{"formula": "tetragonal BaPdAuGe2", "sg": "P4/nmm, #129", "xc": "DFT (r2SCAN)", "electric field gradient (EFG) Vzz at barium nuclei [×10²¹ V/m²]": 1.09, "EFG asymmetry (Ba)": 0.00, "magnitude of the Ba quadrupole coupling constant [MHz]": 6.24, "highest Ba NQR frequency [MHz]": 3.12}
{"formula": "tetragonal Sr2RhPd3In4", "sg": "P-4m2, #115", "xc": "DFT (r2SCAN)", "electric field gradient (EFG) Vzz at strontium nuclei [×10²¹ V/m²]": -0.92, "EFG asymmetry (Sr)": 0.77, "magnitude of the Sr quadrupole coupling constant [MHz]": 6.76, "highest Sr NQR frequency [MHz]": 1.07, "electric field gradient (EFG) Vzz at rhodium nuclei [×10²¹ V/m²]": 0.41, "EFG asymmetry (Rh)": 0.00}